Computed values

* lanthanum bismuth oxide LaBiO4 [C2/c, monoclinic], Mg incorporated on the La sublattice (MgLa): r2SCAN with HSE06 band edges (remark: further charges may be stable) number of unpaired spins in charge state +3 0.00, number of unpaired spins in charge state +2 1, number of unpaired spins in charge state -1 0.00